Simulation summary

Crystal; Space group; Method; Result
Cu4RbP3; R-3m; r²SCAN+D3(BJ)-ATM; volume of the conventional unit cell (hexagonal axes, 24 atoms) 422.2 Å³
LuCs3Br6; R-3c; DFT (PBE); "volume of the conventional unit cell (hexagonal axes) 2797 Å³; number of atoms in the cell 60; volume per atom 46.62 Å³"